DFT results

TaNb in Cmmm | r²SCAN | imaginary part of the interband dielectric function at 0.5 eV: 21 | imaginary part of the interband dielectric function at 0.75 eV: 7.4 | imaginary part of the interband dielectric function at 1 eV: 7.4 | imaginary part of the interband dielectric function at 1.25 eV: 9.0 | imaginary part of the interband dielectric function at 1.5 eV: 9.4 | imaginary part of the interband dielectric function at 2 eV: 10
tetragonal Sr₂PtZn₄Ga₃ in P4̄m2, No. 115 | r²SCAN | imaginary part of the interband dielectric function at 0.5 eV: 68 | imaginary part of the interband dielectric function at 0.75 eV: 54 | imaginary part of the interband dielectric function at 1 eV: 30 | imaginary part of the interband dielectric function at 1.25 eV: 30 | imaginary part of the interband dielectric function at 1.5 eV: 22 | imaginary part of the interband dielectric function at 2 eV: 18
MgPtTe in F-43m | r²SCAN | imaginary part of the interband dielectric function at 0.5 eV: 13 | imaginary part of the interband dielectric function at 0.75 eV: 9.3 | imaginary part of the interband dielectric function at 1 eV: 8.0 | imaginary part of the interband dielectric function at 1.25 eV: 7.6 | imaginary part of the interband dielectric function at 1.5 eV: 7.8 | imaginary part of the interband dielectric function at 2 eV: 8.7
Ba2Pt4Ge3Sb in P-4m2 | r²SCAN | imaginary part of the interband dielectric function at 0.5 eV: 56 | imaginary part of the interband dielectric function at 0.75 eV: 30 | imaginary part of the interband dielectric function at 1 eV: 32 | imaginary part of the interband dielectric function at 1.25 eV: 27 | imaginary part of the interband dielectric function at 1.5 eV: 24 | imaginary part of the interband dielectric function at 2 eV: 19
hexagonal LiDySn in P6₃mc, No. 186 | r²SCAN | imaginary part of the interband dielectric function at 3 eV: 9.7 | imaginary part of the interband dielectric function at 5 eV: 10
LaY2Ni4Ga2 in C2/m | r²SCAN | imaginary part of the interband dielectric function at 3 eV: 12 | imaginary part of the interband dielectric function at 5 eV: 6.6
monoclinic TiAu₉ in C2/m, No. 12 | r²SCAN | imaginary part of the interband dielectric function at 3 eV: 9.6 | imaginary part of the interband dielectric function at 5 eV: 5.7
AcPtAl2Ge in I4mm | r²SCAN | imaginary part of the interband dielectric function at 0.5 eV: 26 | imaginary part of the interband dielectric function at 0.75 eV: 38 | imaginary part of the interband dielectric function at 1 eV: 32 | imaginary part of the interband dielectric function at 1.25 eV: 30 | imaginary part of the interband dielectric function at 1.5 eV: 20 | imaginary part of the interband dielectric function at 2 eV: 22
TiPdAgAl in F-43m | r²SCAN | imaginary part of the interband dielectric function at 0.5 eV: 23 | imaginary part of the interband dielectric function at 0.75 eV: 38 | imaginary part of the interband dielectric function at 1 eV: 43 | imaginary part of the interband dielectric function at 1.25 eV: 27 | imaginary part of the interband dielectric function at 1.5 eV: 18 | imaginary part of the interband dielectric function at 2 eV: 14
Mg2ZrTa3N6 in C2/m | r²SCAN | imaginary part of the interband dielectric function at 3 eV: 6.3 | imaginary part of the interband dielectric function at 5 eV: 3.1
tetragonal ScTaGa in P4/nmm, No. 129 | r²SCAN | imaginary part of the interband dielectric function at 0.5 eV: 28 | imaginary part of the interband dielectric function at 0.75 eV: 30 | imaginary part of the interband dielectric function at 1 eV: 26 | imaginary part of the interband dielectric function at 1.25 eV: 31 | imaginary part of the interband dielectric function at 1.5 eV: 29 | imaginary part of the interband dielectric function at 2 eV: 22
Hf3Pd12Ga in P4/mmm | r²SCAN | imaginary part of the interband dielectric function at 3 eV: 22 | imaginary part of the interband dielectric function at 5 eV: 8.1
orthorhombic Ti₄SiC₂ in Cmcm, No. 63 | r²SCAN | imaginary part of the interband dielectric function at 3 eV: 17 | imaginary part of the interband dielectric function at 5 eV: 11
orthorhombic Ba₂Cu₂As₃ in Cmcm, No. 63 | r2SCAN+rVV10 | imaginary part of the interband dielectric function at 3 eV: 11 | imaginary part of the interband dielectric function at 5 eV: 7.1
CaRuPdSi2 in I-4m2 | r²SCAN | imaginary part of the interband dielectric function at 0.5 eV: 24 | imaginary part of the interband dielectric function at 0.75 eV: 38 | imaginary part of the interband dielectric function at 1 eV: 22 | imaginary part of the interband dielectric function at 1.25 eV: 20 | imaginary part of the interband dielectric function at 1.5 eV: 24 | imaginary part of the interband dielectric function at 2 eV: 16
Ba2Cu3 in R-3m | r²SCAN | imaginary part of the interband dielectric function at 0.5 eV: 48 | imaginary part of the interband dielectric function at 0.75 eV: 40 | imaginary part of the interband dielectric function at 1 eV: 27 | imaginary part of the interband dielectric function at 1.25 eV: 18 | imaginary part of the interband dielectric function at 1.5 eV: 11 | imaginary part of the interband dielectric function at 2 eV: 8.4
BaIn3Ge in I4mm | r²SCAN | imaginary part of the interband dielectric function at 0.5 eV: 37 | imaginary part of the interband dielectric function at 0.75 eV: 61 | imaginary part of the interband dielectric function at 1 eV: 36 | imaginary part of the interband dielectric function at 1.25 eV: 29 | imaginary part of the interband dielectric function at 1.5 eV: 27 | imaginary part of the interband dielectric function at 2 eV: 27
Co2P in Pnma | r²SCAN | imaginary part of the interband dielectric function at 0.5 eV: 38 | imaginary part of the interband dielectric function at 0.75 eV: 38 | imaginary part of the interband dielectric function at 1 eV: 34 | imaginary part of the interband dielectric function at 1.25 eV: 27 | imaginary part of the interband dielectric function at 1.5 eV: 26 | imaginary part of the interband dielectric function at 2 eV: 22
Ti3Co2Ir in P4/mmm | r²SCAN | imaginary part of the interband dielectric function at 0.5 eV: 56 | imaginary part of the interband dielectric function at 0.75 eV: 28 | imaginary part of the interband dielectric function at 1 eV: 24 | imaginary part of the interband dielectric function at 1.25 eV: 22 | imaginary part of the interband dielectric function at 1.5 eV: 20 | imaginary part of the interband dielectric function at 2 eV: 20
orthorhombic Mg₆IrAg₅ in Immm, No. 71 | r²SCAN | imaginary part of the interband dielectric function at 3 eV: 6.4 | imaginary part of the interband dielectric function at 5 eV: 3.8
rhombohedral Ta₂CSe₂ in R3̄m, No. 166 | r2SCAN+rVV10 | imaginary part of the interband dielectric function at 3 eV: 10 | imaginary part of the interband dielectric function at 5 eV: 9.6
orthorhombic Nb₅Pt in Cmmm, No. 65 | r²SCAN | imaginary part of the interband dielectric function at 0.5 eV: 154 | imaginary part of the interband dielectric function at 0.75 eV: 85 | imaginary part of the interband dielectric function at 1 eV: 66 | imaginary part of the interband dielectric function at 1.25 eV: 54 | imaginary part of the interband dielectric function at 1.5 eV: 46 | imaginary part of the interband dielectric function at 2 eV: 32
cubic LaRhP in P2₁3, No. 198 | r²SCAN | imaginary part of the interband dielectric function at 3 eV: 12 | imaginary part of the interband dielectric function at 5 eV: 7.5
rhombohedral Sr₃LaMg₈ in R3m, No. 160 | r²SCAN | imaginary part of the interband dielectric function at 3 eV: 7.7 | imaginary part of the interband dielectric function at 5 eV: 2.6